[r2SCAN] tetragonal CuAg₂SiS₄ (I4̄), neutral Cu vacancy defect, 32-atom cell (remark: doubtful: the average over energy may be far from the value at the Fermi level itself, and can even change the other way): density of states N(E) averaged over approximately EF ± 0.4 eV = 0.608 states/eV per atom
[r2SCAN] hexagonal Rh₂Al₄O₉ (P6₃/mcm): BTE-calculated LTC along the a axis at 300 K using r2SCAN = 35.04 W/(m·K), BTE-calculated b-direction phonon thermal conductivity κph at 300 K in r2SCAN = 35.04 W/(m·K), lattice thermal conductivity κL in the c direction at 300 K from the phonon BTE with the r2SCAN functional = 23.90 W/(m·K), cutoff MFP giving half of the total lattice thermal conductivity at 300 K by the BTE with the r2SCAN meta-GGA = 89.5 nm, isotropic average of the lattice thermal conductivity tensor at 300 K without isotopic disorder (phonon Boltzmann equation, r2SCAN meta-GGA) = 31.70 W/(m·K), four-phonon scattering fraction for heat-carrying modes at 300 K from the Boltzmann transport equation with r2SCAN = 1.9 %
[r2SCAN+rVV10 shifted to the HSE06 gap] monoclinic AgNaKCl₃ (P2₁/m): refractive index n (λ → ∞) = 1.69, high-frequency dielectric constant = 2.86, optical constant n at 589 nm = 1.72, birefringence Δn at long wavelengths = 0.021, birefringence at a wavelength of 589 nm = 0.023, Vd = 35
[r2SCAN] tetragonal Zn₂SrSi₂ (P4/nmm): ⟨ε2^inter⟩ (800–2500 nm) = 16
[r2SCAN] rhombohedral GaFe₈Hf₃ (R3m): g(EF) = 0.52 per eV per atom
[r2SCAN] hexagonal PbCuTm (P6₃mc): average volume per atom = 21.6 Å³ per atom
[r2SCAN] (101) tetragonal BiPr₂O₂ surface (I4/mmm), outermost layer half a plane of Bi, subsurface O: workfunction = 3.79 eV
[r2SCAN] monoclinic GaPdLa₄ (C2/c): La 5d partial density of states at the Fermi level per eV per La atom = 0.90, La 4f partial density of states at the Fermi level per eV per La atom = 0.10, Pd 4d partial density of states at the Fermi level per eV per Pd atom = 0.15, Ga 4s partial density of states at the Fermi level per eV per Ga atom = 0.029, Ga 4p partial density of states at the Fermi level per eV per Ga atom = 0.45